Task: estimate the HSE06 result for NbV2Cr21 (C2/m).
Answer: unit cell volume (Z = 2) 552.6 Å³

Q: What does r2SCAN+SOC give for sulvanite Cu3NbTe4 (P-43m)?
A: The unit cell volume (8 atoms) is 211.9 Å³.

Task: estimate the PBEsol result for BSi2As (I-42d).
Answer: unit cell volume 257.8 Å³ and number of atoms in the cell 16

Q: What does HSE12s give for TiIn3 (I4/mmm)?
A: The unit cell volume is 167.5 Å³, the number of formula units Z is 2 and the volume per atom is 20.94 Å³.